r²SCAN+rVV10 and HSE06 run on Rb2CoS2 [Ibam, orthorhombic] finished: centre of the most intense infrared absorption band = 268 cm-1, absolute infrared intensity of the most intense band = 440 km/mol, combined IR intensity of all vibrational modes = 927 km/mol, maximum polar-mode LO frequency ωLO = 331 cm-1
DFT (r2SCAN) run on Fe5Co4 [I4/mmm, tetragonal] finished: unscreened plasma energy of the conduction electrons = 6.83 eV, unscreened plasma energy (minimum over polarisation directions) = 6.73 eV, ħω of the lowest plasmon = 6.97 eV, localized surface plasmon resonance quality factor −ε1/ε2 at 633 nm = 0.10, solar energy absorption of an opaque layer = 36 %, daylight transmittance of a 10 nm film = 26 %
HSE06 with r²SCAN's spin-orbit shift run on MgPSe3 on WSe2 finished: theoretical Eg(bottom layer) = 1.72 eV, theoretical Eg(top layer) = 3.04 eV
r²SCAN+rVV10 run on P-6m2 InSe(0001) grown on F-43m BN(110) finished: work of separation per unit area = 0.340 J m-2, minimum interfacial distance = 3.17 Å, potential step due to the interface dipole = -0.154 eV
DFT (r2SCAN) run on Ca2Zr7O16 [R-3, rhombohedral] finished: C15 = 21.5 GPa
DFT (PBEsol) run on Rh3Si [I4/mcm, tetragonal], (101) slab, thickness t = 4.3 Å finished: workfunction = 5.03 eV
DFT (r2SCAN) run on CaAsP [C2, monoclinic] finished: static dielectric constant = 17.3
DFT (r2SCAN) run on Ca2Pd4Ga3Sb [P-4m2, tetragonal] finished: unit cell dimension a = 4.384 Å, unit-cell parameter c = 10.28 Å
DFT (r2SCAN) run on RbOsTeO6 [P312] finished: net magnetic moment μ = 0.00 Bohr magnetons per atom
DFT (r2SCAN) run on Zr2Ni2Cu [Immm, orthorhombic] (remark: metallic, and in good metals electrons carry most of the heat) finished: Pugh's ductility index (B/G) = 3.06, speed of longitudinal sound waves = 5.32 km/s, transverse elastic wave velocity vt = 2.54 km/s, mean sound speed = 2.85 km/s, ΘD = 341 K, amorphous limit of the lattice thermal conductivity = 0.93 W/m-K
DFT (r2SCAN) run on Ca6HfO8 [Fm-3m, cubic] finished: binding energy per atom relative to free atoms (SOC included) = 6.10 eV atom⁻¹
DFT (r2SCAN) run on Fe2ZrO5 [C2/c, monoclinic] finished: E(lowest non-altermagnetic order) − E(lowest altermagnetic order) = -19.0 meV per magnetic atom
DFT (r2SCAN) run on ScZrFeNi [F-43m, cubic] finished: real permittivity ε′ at 633 nm = -0.35, imaginary dielectric function ε2(633 nm) = 19
DFT (r2SCAN) run on In5NP4 [Imm2, orthorhombic] finished: theoretical density = 5.057 g/cm³, mean nearest-neighbour distance = 2.406 Å, unit cell dimension a = 4.044 Å, cell length b = 20.36 Å, unit-cell parameter c = 5.679 Å, average In-site bond length (first coordination sphere) = 2.437 Å
DFT (r2SCAN) run on SrHfPt2 [P4/mmm, tetragonal] finished: C11 = 163 GPa, C12 = 83.2 GPa, C13 = 62.7 GPa, C33 = 167 GPa, C44 = 32.6 GPa, C66 = 48.7 GPa
DFT (PBEsol) run on BaPbF6 [R-3, rhombohedral], (11-20) slab, thickness t = 11.1 Å finished: theoretical E_gap = 3.12 eV
HSE06 with spin–orbit coupling run on Ba2Nb2O7 [C2/m, monoclinic], electrons as charge carriers finished: thermoelectric power (TEP) at 300 K with doping of 1e+18 per cubic centimetre = -446 μV/K, thermoelectric power (TEP) at 300 K with doping of 1e+19 per cubic centimetre = -256 μV/K, thermoelectric power (TEP) at 300 K with doping of 1e+20 per cubic centimetre = -128 μV/K, thermoelectric power (TEP) at 300 K with doping of 1e+21 per cubic centimetre = -52 μV/K
MACE-MPA-0 (machine-learned potential) run on La4PdPt3P2As2O4 [Fmm2, orthorhombic] finished: formation enthalpy = -1.96 eV atom⁻¹
r²SCAN+rVV10 run on Cs3Sn4Br12 [Im-3m, cubic] finished: centroid of the occupied Br 4p PDOS (EF = 0) = -2.76 eV
hybrid DFT (HSE06) run on amorphous Te-Ge-Sb (36 at.% Ge and 6 at.% Sb, balance Te) (remark: a learned potential made the glass) finished: theoretical E_gap (excl. tail states) = 1.212 eV
PBEsol on HSE06 bands run on rock-salt MgS, electrons as charge carriers finished: drift mobility at 300 K = 170 cm²/Vs, weighted mobility (T = 300 K) = 100 cm²/Vs, D(300 K) = 4.4 cm²/s, transport lifetime τtr at 300 K = 33 fs, acoustic phonon contribution to resistivity (to the nearest 5%) = 0.00, conductivity effective mass at 300 K = 0.35 m0
r²SCAN+rVV10 run on PbLu2Br2 [R-3m, rhombohedral] finished: convex hull distance ΔE_hull = 79 meV per atom, atomization energy per atom = 4.35 eV atom⁻¹, theoretical density = 8.00 g/cm³, formation energy with SOC = -1.317 eV atom⁻¹
r²SCAN shifted to the HSE06 gap run on Rb2Ag2F7 [P-1, triclinic] finished: direct absorption onset at α = 10 μm⁻¹ = 1.23 eV
DFT (r2SCAN) run on Y3Ge6N11 [P4bm, tetragonal] finished: electron effective mass m* = 0.70 m0
r²SCAN, Reuss's bound at 300 K run on CoMn3N4 [C2/m, monoclinic] finished: Reuss bulk modulus KR at 300 K (r2SCAN) = 226.8 GPa
r²SCAN+rVV10 shifted to the HSE06 gap run on Cs2KTlO3 [C2/m, monoclinic] finished: n∞ = 1.90, electronic dielectric constant = 3.61, refractive index n (λ = 589 nm) = 1.98, long-wavelength refractive-index anisotropy = 0.095, optical anisotropy Δn (589 nm) = 0.116, Abbe number (νd) = 12
r²SCAN+U+rVV10 shifted to the HSE06 gap run on KCu2CrCl8 [P-1, triclinic] finished: n∞ = 1.85, electronic dielectric constant = 3.44, refractive index n (λ = 589 nm) = 1.92, long-wavelength refractive-index anisotropy = 0.177, optical anisotropy Δn (589 nm) = 0.229, direct absorption onset at α = 1 μm⁻¹ = 2.86 eV
DFT (r2SCAN) run on LaTaN3 [C2/m, monoclinic] finished: electron effective mass m* = 0.65 m0
DD-RSH-CAM with spin-orbit coupling run on SrAgAs [P63/mmc, hexagonal] finished: theoretical E_gap = 0.34 eV
DFT (r2SCAN) run on NdVGe3 [P63/mmc, hexagonal] finished: imaginary part of the interband dielectric function at 0.5 eV = 15, imaginary part of the interband dielectric function at 0.75 eV = 8.6, imaginary part of the interband dielectric function at 1 eV = 17, imaginary part of the interband dielectric function at 1.25 eV = 31, imaginary part of the interband dielectric function at 1.5 eV = 26, imaginary part of the interband dielectric function at 2 eV = 31
hybrid DFT (HSE06) run on HfZrO4 [Pc], Sr on Hf's site next to Y on Hf's site, an ordered alloy (remark: the host may rearrange around Sr_Hf(+1)) finished: complex binding energy (Sr_Hf^+ + Y_Hf^- ⇌ (Sr_Hf-Y_Hf)^0, > 0 is attractive) = 0.34 eV
DFT (r2SCAN) run on SnRuSe [P21/c, monoclinic] finished: total DOS at the Fermi energy calculated with SOC = 0.68 per eV per atom